DFT results

DFT (r2SCAN) predicts that CoSn in C2/m has an energy of formation of 0.09 eV per atom. Measurements on CoSn (P6/mmm) find a formation enthalpy of -7 kcal/mol (298 K).

hybrid DFT (HSE06) gives Ba6NiAu in P-31c an energy of formation of -0.20 eV per atom.

DFT (PBEsol) gives Au5Li4 in I4/mmm an energy of formation of -0.41 eV per atom.

DFT (r2SCAN) gives BaCu2S2 in I41/amd an energy of formation of -1.08 eV per atom.

r²SCAN+rVV10 predicts that PbFCl-type barium hydride bromide has an energy of formation of -1.69 eV per atom.

DFT (r2SCAN) predicts that LaPdSn3 in I4mm has an energy of formation of -0.65 eV per atom.

DFT (r2SCAN) predicts that CrNi6Sn in P4/mmm has an energy of formation of -0.04 eV per atom.

DFT (r2SCAN) gives BiSbO3 in P4_1 an energy of formation of -1.34 eV per atom.

r²SCAN+rVV10 gives NH4InSeS in I2_12_12_1 an energy of formation of -0.49 eV per atom.

DFT (LDA) predicts that HfTi2SiC4 in P3m1 has an energy of formation of -0.14 eV per atom.

PBE0 gives rock salt strontium telluride in Fm-3m an energy of formation of -1.99 eV per atom.

r²SCAN+rVV10 predicts that palladium diantimonide (PdSb2) in Pa-3 has an energy of formation of -0.35 eV per atom.

DFT (r2SCAN) predicts that EuIn in P4/mmm has an energy of formation of -0.59 eV per atom.

DFT (r2SCAN) predicts that CrAgAl2 in P4/nmm has an energy of formation of -0.09 eV per atom.

DFT (r2SCAN) predicts that TaNb14V in P4/mmm has an energy of formation of 0.01 eV per atom.

DFT (r2SCAN) gives yttrium oxide hydroxide nitrate (Y4O(NO3)(OH)9) in P2_1 an energy of formation of -2.07 eV per atom.

PBEsol+D3(BJ) predicts that Sb2N2TeSe in P-1 (remark: doubtful: it includes the strain energy of another functional's geometry) has an energy of formation of 0.11 eV per atom.

r²SCAN+rVV10 gives C5H9N2NaO6 in P-1 an energy of formation of -0.64 eV per atom.

PBE+U predicts that SrAgFeF6 in P-31c has an energy of formation of -2.87 eV per atom.

r²SCAN+U predicts that scheelite cerium niobate has an energy of formation of -3.51 eV per atom.

SevenNet-0 (machine-learned potential) gives Pt4Mg3Al in I4/mmm an energy of formation of -0.92 eV per atom.

hybrid DFT (HSE06) predicts that CuGaGe in F-43m (remark: doubtful: it includes the strain energy of another functional's geometry) has an energy of formation of 0.04 eV per atom.

DFT (r2SCAN) gives Sr2Ru3O12 in I4_1/a an energy of formation of -1.46 eV per atom.

DFT (r2SCAN) predicts that a statistically disordered mixed crystal of Al1.25Co0.75O3 in R-3c has an energy of formation of -2.54 eV per atom.